{"formula": "TiGe2O6", "sg": "Pbcn, No. 60", "xc": "DFT-r2SCAN", "volume of the unit cell (Z = 4) [Å³]": 341.6, "volume per atom [Å³]": 9.490}
{"formula": "Ag2S3", "sg": "Fdd2, No. 43", "xc": "DFT-PBEsol", "cell volume V [Å³]": 888.3, "number of atoms in the cell": 40}
{"formula": "Zn2HfTiN4", "sg": "P2/m, No. 10", "xc": "PET-OMat-S (machine-learned potential)", "cell volume V [Å³]": 85.92, "number of formula units Z": 1}
{"formula": "Dy3Ni4P4", "sg": "Pmmm, No. 47", "xc": "DFT-PBE", "cell volume [Å³]": 170.7, "number of atoms in the cell": 11}
{"formula": "NbSiAs", "sg": "P4/nmm, No. 129", "xc": "SG4", "unit-cell volume (6 atoms) [Å³]": 94.49}
{"formula": "Pb4V2O4(Se2O5)(SeO3)4", "sg": "Fdd2, No. 43", "xc": "r²SCAN+D4", "cell volume V [Å³]": 3934, "number of atoms in the cell": 264}
{"formula": "Zr8Cr", "sg": "I4/mmm, No. 139", "xc": "DFT-r2SCAN", "cell volume (Z = 2) [Å³]": 391.9}
{"formula": "Rb2PbTe2", "sg": "Ibam", "xc": "DFT-PBEsol", "volume of the unit cell (Z = 4) [Å³]": 909.2}
{"formula": "ZrTiN2", "sg": "P-6m2", "xc": "DFT-r2SCAN", "unit cell volume (4 atoms) [Å³]": 43.14}
{"formula": "V4AlC3 MAX phase", "sg": "P63/mmc, No. 194", "xc": "DFT-r2SCAN", "cell volume (16 atoms) [Å³]": 166.2}
{"formula": "Hf12PbGe5C6", "sg": "P-62m", "xc": "DFT-r2SCAN", "cell volume V (24 atoms) [Å³]": 388.3}
{"formula": "WBi3", "sg": "P2/m, No. 10", "xc": "r²SCAN+rVV10", "unit-cell volume (Z = 20) [Å³]": 2369}
{"formula": "cristobalite-like germanium diselenide", "sg": "I-42d, No. 122", "xc": "DFT (LDA)", "unit cell volume (12 atoms) [Å³]": 299.6}
{"formula": "Zr4AlGe", "sg": "I422, No. 97", "xc": "DFT-r2SCAN", "cell volume V [Å³]": 245.5, "number of atoms in the cell": 12, "volume per atom [Å³]": 20.46}
{"formula": "Ba3SrTe2Se2", "sg": "R-3m, No. 166", "xc": "r²SCAN+rVV10", "unit-cell volume (hexagonal axes) [Å³]": 911.8, "number of formula units Z": 3}
{"formula": "V8N", "sg": "P42/mnm, No. 136", "xc": "DFT-HSE06", "unit cell volume [Å³]": 218.4, "number of atoms in the cell": 18}
{"formula": "TiNb2TaC4", "sg": "P2/m, No. 10", "xc": "DFT-PBEsol", "cell volume V [Å³]": 85.90, "number of atoms in the cell": 8}
{"formula": "Ga4Sb3Bi", "sg": "Cm, No. 8", "xc": "DFT-PBEsol", "volume of the conventional unit cell [Å³]": 936.8, "number of formula units Z": 4}
{"formula": "K2CdTiO4", "sg": "I-4", "xc": "r²SCAN+D3(BJ)-ATM", "volume of the unit cell [Å³]": 271.8, "number of formula units Z": 2}
{"formula": "La2CCl", "sg": "R-3m, No. 166", "xc": "LAK", "cell volume V (hexagonal axes) [Å³]": 293.9, "number of atoms in the cell": 12, "volume per atom [Å³]": 24.49}
{"formula": "Mg2CdZnTeSe3", "sg": "Pmm2, No. 25", "xc": "PBEsol+U", "cell volume [Å³]": 216.4, "number of formula units Z": 1, "volume per atom [Å³]": 27.05}
{"formula": "BiTeBr (bismuth tellurobromide)", "sg": "P21/m, No. 11", "xc": "vdW-DF3-opt2", "unit cell volume (Z = 2) [Å³]": 213.7, "volume per atom [Å³]": 35.61}
{"formula": "luzonite Ga3AlAs4", "sg": "P-43m", "xc": "RPBE+D4", "unit-cell volume [Å³]": 178.3, "number of formula units Z": 1}
{"formula": "La2Pt9B6", "sg": "R-3m, No. 166", "xc": "DFT-PBE", "unit cell volume (hexagonal axes) [Å³]": 772.6, "number of atoms in the cell": 51}
{"formula": "K4Mg2OsTaO6F6", "sg": "P4/nmm, No. 129", "xc": "r²SCAN+rVV10", "unit cell volume [Å³]": 986.4, "number of atoms in the cell": 80}
{"formula": "Pd", "sg": "Fm-3m", "xc": "EAM (force field)", "unit-cell volume [Å³]": 58.88, "number of atoms in the cell": 4}
{"formula": "Rh2CdZn3", "sg": "Cmmm", "xc": "DFT-r2SCAN", "unit cell volume [Å³]": 173.3, "number of formula units Z": 2, "volume per atom [Å³]": 14.44}
{"formula": "Al3BN3Sb", "sg": "Amm2, No. 38", "xc": "DFT-PBEsol", "conventional cell volume [Å³]": 209.2, "number of formula units Z": 2}
{"formula": "Na7SnAs", "sg": "P3m1", "xc": "DFT-PBE", "unit cell volume (9 atoms) [Å³]": 239.7}
{"formula": "Rb2CdSnO4", "sg": "I-4", "xc": "DFT-r2SCAN", "unit cell volume (Z = 2) [Å³]": 310.1}
{"formula": "Ag16PdIn15Te24Se8", "sg": "P1, No. 1", "xc": "r²SCAN+rVV10", "volume of the unit cell [Å³]": 2022, "number of atoms in the cell": 64}
{"formula": "AgGa3", "sg": "P4/mmm, No. 123", "xc": "PET-OMat-S (machine-learned potential)", "unit cell volume [Å³]": 73.13, "number of formula units Z": 1, "volume per atom [Å³]": 18.28}